We ran PET-MAD-S 1.6 (machine-learned potential) on PbPtBa (No. 198) and found that its unit cell volume is 389.3 Å³ and its number of formula units Z is 4.

We ran LDA on Sn₂RbKO₃ (No. 166) and found that its volume of the unit cell (hexagonal axes, 21 atoms) is 436.0 Å³.

When Be₂MnAs₂ (No. 164) is calculated with r2SCAN, the cell volume is 78.05 Å³, the number of formula units Z is 1 and the volume per atom is 15.61 Å³.

We ran r2SCAN on Be₃Cd₂S₅ (No. 119) and found that its volume of the conventional unit cell (20 atoms) is 366.6 Å³ and its volume per atom is 18.33 Å³.

When Nb₂OC (No. 44) is calculated with r2SCAN, the unit cell volume is 90.21 Å³ and the number of atoms in the cell is 8.

When gallium(III) phosphide (No. 166) is calculated with rVV10, the unit cell volume (hexagonal axes) is 255.6 Å³ and the number of formula units Z is 6.

We ran rVV10 on CdI2-type MgI2 (P-3m1) and found that its volume of the unit cell (Z = 1) is 104.6 Å³.

When CsClF₂ (No. 166) is calculated with PET-MAD-S 1.6 (machine-learned potential), the unit cell volume (hexagonal axes, 12 atoms) is 354.5 Å³ and the volume per atom is 29.54 Å³.

We ran PBEsol on Ca3PdAl3Ge2 (P-62m) and found that its conventional cell volume (9 atoms) is 179.6 Å³.

We ran HSE06 on TaLaBa₂O₆ (No. 225) and found that its cell volume V (40 atoms) is 654.3 Å³.

We ran MS-PBEl on ordered Ta₁.₅Nb₀.₅Re (No. 123) and found that its unit cell volume is 99.12 Å³ and its number of atoms in the cell is 6.

When ordered Hf₀.₅Ti₀.₅RuO₄ (No. 99) is calculated with PBEsol, the unit cell volume (12 atoms) is 113.7 Å³.

When Cu₂Ni₃Co (No. 156) is calculated with HSEsol, the unit cell volume (Z = 1) is 65.30 Å³.

When PdYMg (No. 189) is calculated with MS1, the volume of the unit cell (9 atoms) is 195.7 Å³.

We ran SCAN on ordered Ga₀.₄Al₀.₆P (No. 119) and found that its unit cell volume (20 atoms) is 406.7 Å³.

When Rh₂KTe₂ (No. 139) is calculated with r2SCAN, the conventional cell volume (Z = 2) is 252.3 Å³ and the volume per atom is 25.23 Å³.

We ran PBEsol on CuGdO₂ (No. 166) and found that its unit cell volume (hexagonal axes) is 188.3 Å³ and its number of formula units Z is 3.

We ran r2SCAN+rVV10 on Tl3Bi2ScS6 (C2/m) and found that its unit cell volume (Z = 2) is 611.8 Å³.

When CsRb2Au3As2 (R-3m) is calculated with PET-OMAD-S+D3(BJ) (machine-learned potential), the unit cell volume (hexagonal axes) is 653.7 Å³ and the number of formula units Z is 3.

When Zn₃PbTe₄ (No. 160) is calculated with PBEsol, the cell volume (hexagonal axes) is 757.4 Å³ and the number of atoms in the cell is 24.

We ran LDA on TaTiS2Se2 (C2/m) and found that its unit cell volume is 231.1 Å³ and its number of atoms in the cell is 12.

We ran PET-OMat-S (machine-learned potential) on YAl4BN6 (P3m1) and found that its unit-cell volume is 132.2 Å³ and its number of atoms in the cell is 12.

We ran r2SCAN+U on TiKF₃ (No. 166) and found that its volume of the conventional unit cell (hexagonal axes) is 225.0 Å³ and its number of formula units Z is 3.

When AlGaSSe₂ (No. 9) is calculated with r2SCAN, the unit-cell volume (Z = 4) is 485.2 Å³.